Simulation summary

rock-salt PbSe, +3% shear, axes [110] and [001]; LDA (remark: doubtful: the gap is so narrow that the bands may be crossed or inverted); calculated smallest valence-to-conduction band gap at the same k-point 0.249 eV [observed: unstrained PbSe (rocksalt, Fm-3m): smallest direct gap 0.29 eV (300 K)]
ordered CdSe0.25Te0.75 (space group P3m1, No. 156); evGW@r²SCAN; calculated smallest valence-to-conduction band gap at the same k-point 1.387 eV
Bi4Ge3O12 (space group I4/mmm, No. 139); r²SCAN+D3(BJ); calculated smallest valence-to-conduction band gap at the same k-point 2.603 eV [observed: Bi4Ge3O12 (eulytite, I-43d): band gap 4.1 eV (298 K, approximate)]
ordered Na2Al0.5Ga0.5F5 (space group C2/m, No. 12), +1.8% shear, axes [100] and [010]; vdW-DF3-opt1; calculated smallest valence-to-conduction band gap at the same k-point 5.838 eV